| Crystal | Symmetry | Method | Result |
|---|---|---|---|
| ZrPtGe | F-43m | r2SCAN | specific heat cv at 298 K 0.197 J/(g K) |
| LiMgInBr6 | P-31c, No. 163 | r2SCAN+rVV10 | E_f -1.4 eV atom⁻¹ |
| Sc8Ni2Au | C2/m, No. 12 | r2SCAN | n(Sc 3d) per atom summed over filled states 1.9; mean energy of the filled scandium 3d states measured from the Fermi level -1.30 eV; n(Ni 3d) per atom summed over filled states 8.9; mean energy of the filled nickel 3d states measured from the Fermi level -2.34 eV; n(Au 5d) per atom summed over filled states 9.6; mean energy of the filled gold 5d states measured from the Fermi level -5.04 eV |
| BaNi2(PO4)2 | R-3, No. 148 | r2SCAN+U | elastic tensor component C15 2.4 GPa |